| Formula | Symmetry | Theory | Maximum polar-mode LO frequency ω_LO [1/cm] |
|---|---|---|---|
| NaN3 | C2/m | r2SCAN | 2272 |
| ReBr3 | R-3m, No. 166 | r²SCAN and r²SCAN+rVV10 | 279 |
| Zn2Sc2O5 | R3m, No. 160 | r2SCAN | 779 |
| Sr3CoRhO6 | C2/c, No. 15 | r²SCAN+U and HSE06 | 657 |
| Li2La2Ti3O10 | I4/mmm, No. 139 | r2SCAN | 888 |
| LaInIrO6 | P-31c | r²SCAN and HSE06 | 705 |
| YSc3O6 | P2_1/m, No. 11 | r2SCAN | 718 |
| NaErSe2 | R-3m, No. 166 | r2SCAN | 222 |
| Sr2ZnP2 | Cmc21 | r²SCAN and r²SCAN+rVV10 | 316 |
| AgCu2TaSe4 | P-42m, No. 111 | r²SCAN and r²SCAN+rVV10 | 276 |
| Pb4TiO6 | Cc, No. 9 | r2SCAN | 767 |
| Sr3La4O9 | R3, No. 146 | r2SCAN | 598 |
| V2O5 | Pnma, No. 62 | r²SCAN and r²SCAN+rVV10 | 1104 |
| Sr2PtHfO6 | C2/m, No. 12 | r2SCAN | 764 |